| Crystal | Symmetry | Case | Method | Remark | Result |
|---|---|---|---|---|---|
| A15 Nb₃Ga | - | - | HSE06 | - | mean density of states in a window of roughly ±0.4 eV centred on EF 0.930 states/eV per atom |
| Ca4PtO6 | R-3c | holes | r2SCAN + SOC | The holes are so heavy that they may hop rather than move in bands, which the calculation assumes | Seebeck coefficient (1e+18 cm⁻³ doping, 900 K) 830 uV/K; Seebeck coefficient (1e+19 cm⁻³ doping, 900 K) 632 uV/K; Seebeck coefficient (1e+20 cm⁻³ doping, 900 K) 433 uV/K; Seebeck coefficient (1e+21 cm⁻³ doping, 900 K) 232 uV/K |
| La2C2P4ClF | Pm | - | LDA | doubtful: it includes the strain energy of another functional's geometry | ΔEf -0.78 eV atom⁻¹ |
| Ca2AuIn3 | Pmm2 | - | r²SCAN | - | real part of the relative permittivity at 633 nm -8.9; ε2 at 633 nm 22 |
| LaCrO3 | R-3c | - | r2SCAN + SOC | - | orbital moment per Cr atom (M ∥ c) -0.024 Bohr magnetons; Cr orbital magnetic moment (spin quantization axis along a) -0.022 Bohr magnetons |
| orthorhombic CaV₂B₆ | #71 | - | r²SCAN | - | nearest-neighbour B–B distance 1.77 Å; NN V–B separation 2.17 Å; NN Ca–B separation 2.90 Å |
| Ca2CoZnN | P4/mmm | - | r²SCAN | - | cell volume per atom 17.9 Å³/atom |
| Cu2Al2TeS3 | C2 | (20-1) surface, ending in Cu over S, from the bulk band edges | r²SCAN | - | surface ionisation energy 5.30 eV |
| monoclinic Li₂CuAs₂ | #12 | - | r²SCAN | - | ΔEf -0.48 eV atom⁻¹ |
| Ba2OTe | P4/nmm | (101) surface, ending in Te over Ba, from the bulk band edges | r2SCAN+rVV10 | - | surface ionisation energy 4.86 eV |
| orthorhombic Cs₃NaTe₄ | #71 | - | HSE06 | - | calculated Eg 0.93 eV |
| MgAg6Ge | P4/mmm | - | r²SCAN | - | average partial charge on magnesium by Bader partitioning 1.56 e; average partial charge on silver by Bader partitioning -0.25 e; average partial charge on germanium by Bader partitioning -0.05 e |
| rhombohedral Rb₂MgZn₃F₁₂ | #166 | - | HSE06 | - | calculated spin-resolved band gap (one channel) 8.01 eV |
| BaSrAg2S2F2 | P4mm | - | r²SCAN | - | energy above hull (E_hull) 6 meV per atom; cohesive energy 4.42 eV atom⁻¹; crystallographic density Dx 5.64 g/cm^3 |
| cubic CaAgAl₄ | #216 | - | LDA | doubtful | mean density of states in a window of roughly ±0.2 eV centred on EF 0.675 states/eV per atom |
| tetragonal Fe₂TiAl | #123 | - | r²SCAN | - | mean imaginary dielectric constant ε₂ due to interband transitions at wavelengths of 800 to 2500 nm 28 |
| SrNiF5 | C2/c | - | HSE06 | - | electronic contribution to the dielectric constant 2.33; refractive index (RI) 1.53; birefringence Δn 0.037; normal-incidence reflectivity from ε∞ 0.044; electronic part of the polarisability (αel) 7.80 Å³ per formula unit |
| half-Heusler ThRhSb | - | - | r2SCAN+rVV10 | - | Th-projected ⟨ωph⟩ 107 cm⁻¹; Rh-projected ⟨ωph⟩ 108 cm⁻¹; Sb-projected ⟨ωph⟩ 129 cm⁻¹ |
| monoclinic Tl₂CuHgCl₆ | #12 | - | r2SCAN+U+rVV10 | - | ΔEf -0.93 eV atom⁻¹ |
| monoclinic MgMnF₄ | #15 | (110) slab, film 9.2 angstroms in thickness | HSE06 | - | surface electron affinity χ 2.00 eV |
| orthorhombic TiV₄Al | #65 | - | r²SCAN | - | absolute value of eQV_zz/h at the aluminum nucleus 1.48 MHz; highest ν_NQR(Al) 0.442 MHz |
| orthorhombic Eu₅Cd₂Sb₅F | #63 | - | r2SCAN+rVV10 | - | Cd-site Vzz 3.87 ×10²¹ V/m²; EFG asymmetry parameter η at the Cd site 0.21; F-site Vzz 1.11 ×10²¹ V/m²; EFG asymmetry parameter η at the F site 0.14 |
| tetragonal FeCoRhPt | #119 | - | r²SCAN | - | cell volume per atom 13.3 Å³/atom |
| tetragonal Ti₃Ni | #123 | - | PBEsol | - | resistivity ρ at 300 K 46.1 μΩ-cm |